TaMn2Si (Fm-3m) | DFT-r2SCAN | net moment: 1.0 μB/formula unit
FeSi-type CrGe | DFT-HSE06 (remark: other calculations of this phase find no net moment) | net moment: 3.48 μB/formula unit
Ni3Pd (P-6m2) | DFT-r2SCAN (remark: another spin order may be lower) | net moment: 2.58 μB/formula unit
Pb5Pd3Ba (P6/mmm) | DFT-r2SCAN | net moment: 0.00 μB/formula unit
In4YLa (Imm2) | DFT-r2SCAN | net moment: 0.50 μB/formula unit
AlPdY2 (Fm-3m) | DFT-r2SCAN | net moment: 0.00 μB/formula unit
AlDyB4 (P6/mmm) | DFT-r2SCAN (remark: 4f moments left out) | net moment: 0.00 μB/formula unit
V2ZrHfSe8 (C2/m) | DFT-r2SCAN (remark: another spin order may be lower) | net moment: 2.26 μB/formula unit
AlLiSiS4 (I-4) | DFT-PBEsol | net moment: 0.00 μB/formula unit
Al2Co (P-3m1) | revPBE (remark: other calculations of this phase find no net moment) | net moment: 0.59 μB/formula unit
CrCs2Cl4 (I4/mmm) | r2SCAN+rVV10 | net moment: 4.00 μB/formula unit
Mg2LiSbTe (P3m1) | r2SCAN+rVV10 | net moment: 0.00 μB/formula unit
Ni2Co2ScMg (Imm2) | DFT-r2SCAN (remark: another spin order may be lower) | net moment: 3.50 μB/formula unit
LaB3O6 (Cc) | DFT-r2SCAN | net moment: 0.00 μB/formula unit
ZnNaAs (P-6m2) | DFT-HSE06 | net moment: 0.00 μB/formula unit
MoPt2-type Pt2V (Immm) | r2SCAN+D4 (remark: in its own antiferromagnetic order) | net moment: 0.00 μB/formula unit
Co3Ni2Ir6 (P-1) | DFT-r2SCAN | net moment: 0.00 μB/formula unit
Fe2Sr3O5Br2 (I4/mmm) | DFT-PBE | net moment: 0.00 μB/formula unit
NbMnPtAl (F-43m) | DFT-PBEsol (remark: another spin order may be lower) | net moment: 0.59 μB/formula unit
SrMnF6 (P312) | DFT-PBEsol (remark: another spin order may be lower) | net moment: 3.00 μB/formula unit
Ga6Ni8Hf6Be9 (Fm-3m) | DFT-PBE | net moment: 0.00 μB/formula unit
CuCo4Pd2Te12 (C2) | r2SCAN+rVV10 | net moment: 0.00 μB/formula unit
Sr3LaO4 (P4/mmm) | DFT-r2SCAN | net moment: 0.00 μB/formula unit
Sc4GeSe2 (Cmcm) | DFT-r2SCAN (remark: the magnetic order is undecided) | net moment: 0.6 μB/formula unit